DFT results

Compound; Symmetry; Functional; Result
YScIn2Te4; P2/m; r2SCAN+rVV10; "electric field gradient Vzz at Y -0.68 ×10²¹ V/m²; Y-site field-gradient asymmetry parameter 0.37; electric field gradient Vzz at Sc -0.60 ×10²¹ V/m²; Sc-site field-gradient asymmetry parameter 0.28; absolute value of the nuclear quadrupole coupling constant of scandium 3.17 MHz; highest-frequency Sc NQR line 0.674 MHz"
MgNi4As2; P42/mnm; r²SCAN; "electric field gradient Vzz at Mg -0.94 ×10²¹ V/m²; Mg-site field-gradient asymmetry parameter 0.62; absolute value of the nuclear quadrupole coupling constant of magnesium 4.55 MHz; highest-frequency Mg NQR line 1.28 MHz; electric field gradient Vzz at Ni -1.61 ×10²¹ V/m²; Ni-site field-gradient asymmetry parameter 0.35"
C13H12Cl2FeN3O3; P-1; r2SCAN+rVV10; "electric field gradient Vzz at Fe -4.50 ×10²¹ V/m²; Fe-site field-gradient asymmetry parameter 0.91"
Sc3Te3Se; I4132; r2SCAN+rVV10; "electric field gradient Vzz at Se -1.10 ×10²¹ V/m²; Se-site field-gradient asymmetry parameter 0.00"
BaLa5Se6; C2/m; r2SCAN+rVV10; "electric field gradient Vzz at Ba -0.76 ×10²¹ V/m²; Ba-site field-gradient asymmetry parameter 0.10; absolute value of the nuclear quadrupole coupling constant of barium 4.32 MHz; highest-frequency Ba NQR line 2.17 MHz"
NbRhIrGa; I-4m2; r²SCAN; "electric field gradient Vzz at Nb -2.46 ×10²¹ V/m²; Nb-site field-gradient asymmetry parameter 0.00; absolute value of the nuclear quadrupole coupling constant of niobium 19.0 MHz; highest-frequency Nb NQR line 3.17 MHz; Rh-site field-gradient asymmetry parameter 0.00"
KTl4F5; I4/m; r²SCAN; "electric field gradient Vzz at K 0.079 ×10²¹ V/m²; K-site field-gradient asymmetry parameter 0.00; absolute value of the nuclear quadrupole coupling constant of potassium 0.115 MHz; highest-frequency K NQR line 0.058 MHz; electric field gradient Vzz at Tl 14.3 ×10²¹ V/m²; Tl-site field-gradient asymmetry parameter 0.90"
cubic SrTiO3; Pm-3m; r²SCAN; "electric field gradient Vzz at Sr 0.00 ×10²¹ V/m²; electric field gradient Vzz at Ti 0.00 ×10²¹ V/m²; electric field gradient Vzz at O 1.61 ×10²¹ V/m²; O-site field-gradient asymmetry parameter 0.00; absolute value of the nuclear quadrupole coupling constant of oxygen 0.996 MHz; highest-frequency O NQR line 0.299 MHz"